r2SCAN + SOC predicts that ErAs (space group Fm-3m) (remark: The undoped crystal's own electrons and holes change the coefficient by 10 μV/K or more up to 10²⁰ per cm³ at 300 K, up to 10²¹ at 600 K and up to 10²¹ at 900 K, and the second set's often at heavier doping and lower temperature too. Those values, of which some even have their sign reversed, hang on the overlap, and on giving electrons and holes the same relaxation time. r2SCAN can close a real gap. In the DFT code and without spin-orbit coupling, HSE06 gives these bands no gap) has a ratio of electrical conductivity to relaxation time at room temperature without doping of 81 ×10¹⁸ per Ω m s, a ratio of electrical conductivity to relaxation time at 600 K without doping of 83 ×10¹⁸ per Ω m s and a ratio of electrical conductivity to relaxation time at 900 K without doping of 85 ×10¹⁸ per Ω m s.
r2SCAN + SOC predicts that ZnGaSnSb3 (space group Imm2) (remark: The undoped crystal's own electrons and holes change the coefficient by 10 μV/K or more up to 10¹⁹ per cm³ at 300 K, up to 10²⁰ at 600 K and up to 10²⁰ at 900 K, and the second set's often at heavier doping and lower temperature too. Those values, of which some even have their sign reversed, hang on the gap, and on giving electrons and holes the same relaxation time. r2SCAN can close a real gap) has a c-axis electrical conductivity per relaxation time σ/τ of the undoped material at room temperature of 0.81 ×10¹⁸ per Ω m s, a c-axis electrical conductivity per relaxation time σ/τ of the undoped material at 600 K of 2.9 ×10¹⁸ per Ω m s and a c-axis electrical conductivity per relaxation time σ/τ of the undoped material at 900 K of 6.0 ×10¹⁸ per Ω m s.